Calculated properties

[r2SCAN] Li3Al(BO3)2 (P-1, no. 2): energy above hull = 16 meV/atom, cohesive energy = 5.83 eV/atom, density = 2.41 g/cm³ [experiment: density = 2.388 g/cm³ (calculated from X-ray cell, X-ray diffraction)]
[r²SCAN+rVV10] RhAt3 (C2/m): energy above hull = 0.0 meV/atom, density = 8.65 g/cm³, formation energy with spin-orbit coupling = -0.122 eV/atom, states at Fermi level with spin-orbit coupling = 0.12 per eV per atom
[r2SCAN] Zn2SnGeP4 (I-4, no. 82): energy above hull = 7 meV/atom, cohesive energy = 3.23 eV/atom, density = 4.36 g/cm³, formation energy with spin-orbit coupling = -0.274 eV/atom
[r²SCAN+rVV10] Cs4AuHCl2 (P2/m, no. 10): energy above hull = 68 meV/atom, cohesive energy = 2.74 eV/atom, density = 4.08 g/cm³, formation energy with spin-orbit coupling = -1.242 eV/atom
[r²SCAN+rVV10] K3AgNp2S6 (C2/m, no. 12): energy above hull = 29 meV/atom, cohesive energy = 4.42 eV/atom, density = 4.84 g/cm³
[r2SCAN] Sr2InTaO6 (I4/m, no. 87): energy above hull = 7 meV/atom, cohesive energy = 6.07 eV/atom, density = 7.01 g/cm³, formation energy with spin-orbit coupling = -2.968 eV/atom
[r2SCAN] Li2YZrF8 (I-4, no. 82): energy above hull = 44 meV/atom, cohesive energy = 5.46 eV/atom, density = 4.13 g/cm³
[r2SCAN] BiGeF7 (P21, no. 4): energy above hull = 0.0 meV/atom, cohesive energy = 4.01 eV/atom, density = 5.44 g/cm³, formation energy with spin-orbit coupling = -2.569 eV/atom